Within GGA-PBEsol, GaCe$_{3}$N (space group Pm$\bar{3}$m) is found to have a magnetic moment of 0.4 μB per atom.

K2YbCuCl6 (space group Fm-3m) was studied in r2SCAN+rVV10, where its magnetic moment equals 0.1 μB per atom.